Calculations on Ba on K's site in RbKS in Pnma (in the growth that favours it most) with r²SCAN+rVV10 with HSE06 band edges yield a formation energy E$_{f}$ of the defect with charge +1 for a Fermi level at the top of the valence band of -1.98 eV and a formation energy E$_{f}$ of the defect with charge 0 for a Fermi level at the top of the valence band of 1.35 eV.
With r²SCAN with HSE06 band edges, we obtain for interstitial Ca in titanite-type CaGe2O5 in C2/c (in the growth that favours it most) (remark: further charges may be stable) a formation energy E$_{f}$ of the defect with charge 0 for a Fermi level at the top of the valence band of 6.56 eV.
Calculations on the $\mathrm{F_{Te}}$ defect in barium yttrium gallium telluride (Ba$_{2}$YGaTe$_{5}$) in Cmc2$_{1}$ (under growth conditions most conducive to the defect, on the 4a site at (0, 0.35, 0.68)) with r²SCAN+rVV10 with HSE06 band edges yield a formation energy E$_{f}$ of the defect with charge +1 for a Fermi level at the top of the valence band of 0.60 eV and a formation energy E$_{f}$ of the defect with charge 0 for a Fermi level at the top of the valence band of 1.67 eV.
Calculations on B on Si's site in 4H-SiC in P63mc (site 2b at 1/3 2/3 0.25, in the growth that favours it most) with r²SCAN with HSE06 band edges yield a formation energy E$_{f}$ of the defect with charge 0 for a Fermi level at the top of the valence band of 2.79 eV and a formation energy E$_{f}$ of the defect with charge -1 for a Fermi level at the top of the valence band of 2.94 eV.
With r²SCAN+rVV10 with HSE06 band edges, we obtain for the $\mathrm{In_{Li}}$ defect in potassium lithium indium arsenide (K$_{2}$LiInAs$_{2}$) in Cmce (under the most favorable growth conditions for the defect) (remark: further charges may be stable) a formation energy E$_{f}$ of the defect with charge +2 for a Fermi level at the top of the valence band of -0.68 eV, a formation energy E$_{f}$ of the defect with charge +1 for a Fermi level at the top of the valence band of 0.46 eV and a formation energy E$_{f}$ of the defect with charge 0 for a Fermi level at the top of the valence band of 1.78 eV.
Calculations on the $\mathrm{F_{O}}$ defect in cristobalite-type boron arsenate (under the most favorable growth conditions for the defect) with r²SCAN with HSE06 band edges (remark: further charges may be stable) yield a formation energy E$_{f}$ of the defect with charge +1 for a Fermi level at the top of the valence band of -2.11 eV, a formation energy E$_{f}$ of the defect with charge 0 for a Fermi level at the top of the valence band of 1.90 eV and a formation energy E$_{f}$ of the defect with charge -1 for a Fermi level at the top of the valence band of 5.78 eV.
With r²SCAN+rVV10 with HSE06 band edges, we obtain for the $\mathrm{Te_{Cd}}$ defect in magnesium cadmium telluride (Mg$_{3}$CdTe$_{4}$) in P-43m (under the most favorable growth conditions for the defect) a formation energy E$_{f}$ of the defect with charge +3 for a Fermi level at the top of the valence band of 1.39 eV, a formation energy E$_{f}$ of the defect with charge +2 for a Fermi level at the top of the valence band of 0.45 eV, a formation energy E$_{f}$ of the defect with charge +1 for a Fermi level at the top of the valence band of 0.84 eV, a formation energy E$_{f}$ of the defect with charge 0 for a Fermi level at the top of the valence band of 1.66 eV, a formation energy E$_{f}$ of the defect with charge -1 for a Fermi level at the top of the valence band of 3.60 eV and a formation energy E$_{f}$ of the defect with charge -2 for a Fermi level at the top of the valence band of 5.57 eV.
Calculations on the $\mathrm{H_{i}}$ defect in calcium aluminum arsenide (Ca$_{3}$Al$_{2}$As$_{4}$) in C2/c (under the most favorable growth conditions for the defect) with r²SCAN with HSE06 band edges yield a formation energy E$_{f}$ of the defect with charge +1 for a Fermi level at the top of the valence band of 1.07 eV.
Calculations on the $\mathrm{Bi_{Sr}}$ defect in strontium bismuth oxide (SrBi$_{2}$O$_{4}$) in C2/m (under the most favorable growth conditions for the defect) with r²SCAN+rVV10 with HSE06 band edges (remark: further charges may be stable) yield a formation energy E$_{f}$ of the defect with charge +1 for a Fermi level at the top of the valence band of -2.22 eV.
With r²SCAN with HSE06 band edges, we obtain for the $\mathrm{Zr_{Ac}}$ defect in thulium actinium tungsten oxide (TmAcWO$_{6}$) in P312 (under the most favorable growth conditions for the defect) (remark: further charges may be stable) a formation energy E$_{f}$ of the defect with charge +1 for a Fermi level at the top of the valence band of -0.84 eV and a formation energy E$_{f}$ of the defect with charge 0 for a Fermi level at the top of the valence band of 2.83 eV.
With r²SCAN with HSE06 band edges, we obtain for the $\mathrm{F_{O}}$ defect in smithsonite (zinc carbonate) (under the most favorable growth conditions for the defect) a formation energy E$_{f}$ of the defect with charge +1 for a Fermi level at the top of the valence band of -1.05 eV, a formation energy E$_{f}$ of the defect with charge 0 for a Fermi level at the top of the valence band of 2.89 eV and a formation energy E$_{f}$ of the defect with charge -1 for a Fermi level at the top of the valence band of 7.14 eV.
With r²SCAN with HSE06 band edges, we obtain for interstitial Ge in LiCa7Ge3H3 in Pnma (in the growth that favours it most) a formation energy E$_{f}$ of the defect with charge +4 for a Fermi level at the top of the valence band of 1.85 eV, a formation energy E$_{f}$ of the defect with charge +2 for a Fermi level at the top of the valence band of 1.16 eV, a formation energy E$_{f}$ of the defect with charge +1 for a Fermi level at the top of the valence band of 1.27 eV, a formation energy E$_{f}$ of the defect with charge 0 for a Fermi level at the top of the valence band of 1.59 eV and a formation energy E$_{f}$ of the defect with charge -2 for a Fermi level at the top of the valence band of 3.04 eV.